With r2SCAN meta-GGA, we obtain for orthorhombic Y$_{7}$Ir$_{2}$Te$_{2}$ [#44] a mean Bader charge (Y) of 1.38 e, a mean Bader charge (Ir) of -3.17 e and a mean Bader charge (Te) of -1.65 e.
With r2SCAN meta-GGA, we obtain for hexagonal Mg$_{2}$Ni$_{7}$Al$_{12}$ [#174] a mean Bader charge (Mg) of 1.58 e, a mean Bader charge (Ni) of -3.04 e and a mean Bader charge (Al) of 1.51 e.
With r²SCAN+rVV10, we obtain for C12H17NO4S [P21] a mean Bader charge (C) of 0.21 e, a mean Bader charge (H) of 0.05 e, a mean Bader charge (O) of -1.26 e, a mean Bader charge (N) of -1.20 e and a mean Bader charge (S) of 2.95 e.
Calculations on Cr2ZnC [P63/mmc] with r2SCAN meta-GGA yield a mean Bader charge (Cr) of 0.93 e, a mean Bader charge (Zn) of -0.32 e and a mean Bader charge (C) of -1.54 e.
With r²SCAN+U, we obtain for cubic K$_{2}$LaPuO$_{6}$ [#225] a mean Bader charge (K) of 0.87 e, a mean Bader charge (La) of 2.17 e, a mean Bader charge (Pu) of 2.77 e and a mean Bader charge (O) of -1.11 e.
Calculations on orthorhombic Cr$_{3}$Fe [#65] with r2SCAN meta-GGA yield a mean Bader charge (Cr) of 0.06 e and a mean Bader charge (Fe) of -0.18 e.
With r²SCAN+U, we obtain for monoclinic Fe$_{2}$(SO$_{4}$)$_{3}$ a mean Bader charge (Fe) of 2.10 e, a mean Bader charge (S) of 4.15 e and a mean Bader charge (O) of -1.39 e.
Calculations on tetragonal Pd$_{6}$SnSb [#123] with r2SCAN meta-GGA yield a mean Bader charge (Pd) of -0.25 e, a mean Bader charge (Sn) of 0.86 e and a mean Bader charge (Sb) of 0.63 e.
With r²SCAN+rVV10, we obtain for tetragonal Cs$_{4}$AuICl$_{2}$ [#139] a mean Bader charge (Cs) of 0.82 e, a mean Bader charge (Au) of -0.78 e, a mean Bader charge (I) of -0.78 e and a mean Bader charge (Cl) of -0.87 e.
With r²SCAN+rVV10, we obtain for tetragonal Hg$_{2}$NbBr$_{5}$ [#107] a mean Bader charge (Hg) of 0.20 e, a mean Bader charge (Nb) of 1.96 e and a mean Bader charge (Br) of -0.47 e.
Calculations on rhombohedral Sc$_{2}$NbC$_{2}$ [#166] with r2SCAN meta-GGA yield a mean Bader charge (Sc) of 1.18 e, a mean Bader charge (Nb) of 1.86 e and a mean Bader charge (C) of -2.05 e.
Calculations on monoclinic MnSbSe$_{4}$ [#10] with r²SCAN+rVV10 yield a mean Bader charge (Mn) of 1.15 e, a mean Bader charge (Sb) of 1.14 e and a mean Bader charge (Se) of -0.57 e.
With r²SCAN+rVV10, we obtain for trigonal RbNaZrBr$_{6}$ [#163] a mean Bader charge (Rb) of 0.86 e, a mean Bader charge (Na) of 0.87 e, a mean Bader charge (Zr) of 2.30 e and a mean Bader charge (Br) of -0.67 e.
With r²SCAN+rVV10, we obtain for orthorhombic Rb$_{4}$OICl [#63] a mean Bader charge (Rb) of 0.80 e, a mean Bader charge (O) of -1.51 e, a mean Bader charge (I) of -0.81 e and a mean Bader charge (Cl) of -0.88 e.
Calculations on cubic Sr$_{2}$ZnFeO$_{6}$ [#225] with r²SCAN+U yield a mean Bader charge (Sr) of 1.64 e, a mean Bader charge (Zn) of 1.46 e, a mean Bader charge (Fe) of 1.99 e and a mean Bader charge (O) of -1.12 e.
Calculations on monoclinic La$_{3}$GaSi [#11] with r2SCAN meta-GGA yield a mean Bader charge (La) of 1.03 e, a mean Bader charge (Ga) of -1.39 e and a mean Bader charge (Si) of -1.69 e.